First-principles data

Formula & Symmetry & System & Functional & Result \\
\hline
AsCu$_{2}$Pd$_{2}$ & No. 15 & - & DFT-r2SCAN & L* value 80; CIELAB a* (+ red, − green) -1; b* (CIELAB color) 5; chroma C* 6 \\
OSc$_{6}$Tl$_{2}$ & No. 225 & (3 1 1) face & DFT-r2SCAN & vacuum work function 3.50 eV \\